Simulation summary

trigonal SrZrAu2Zn2 (P-3m1, No. 164); PET-OMAD-S (machine-learned potential); conventional cell volume 125.5 Å³; number of formula units Z 1
Ca6HgSI6Br6 (R-3); r²SCAN; unit-cell volume (hexagonal axes) 2104 Å³; number of atoms in the cell 60
γ-titanium monoaluminide; DFT-LDA; volume of the unit cell (2 atoms) 30.40 Å³
monoclinic FrKBrCl (P2/m, No. 10); r2SCAN+D3(BJ); volume of the unit cell (Z = 2) 318.0 Å³
monoclinic ruthenium monosilicide (P2_1/c, No. 14); vdW-DF-cx; unit cell volume 103.3 Å³; number of atoms in the cell 8
orthorhombic Ti4TaMo2Al9 (Pmmm, No. 47); MACE-MPA-0 (machine-learned potential); unit-cell volume (Z = 1) 252.0 Å³; volume per atom 15.75 Å³
tetragonal Si3CGe2 (I-4m2, No. 119); MACE-MPA-0 (machine-learned potential) (remark: doubtful: it relaxed to a cell whose proportions differ from the given one's by over 8%); volume of the conventional unit cell 205.5 Å³; number of formula units Z 2
NaCl-type thulium monophosphide; GGA-PBEsol; unit-cell volume 169.4 Å³; number of atoms in the cell 8; volume per atom 21.17 Å³
hexagonal SbNbBi2Br2 (P-6m2, No. 187); DFT-LDA; volume of the conventional unit cell (Z = 1) 151.5 Å³
Pd5Cd (P4/mmm); r²SCAN; unit-cell volume (6 atoms) 93.84 Å³
cubic xenon (Im-3m, No. 229); r2SCAN+D3(BJ); volume of the unit cell 125.8 Å³; number of atoms in the cell 2
tetragonal TiZrCu2 (P4mm, No. 99); MS-B86bl; unit cell volume 62.96 Å³; number of formula units Z 1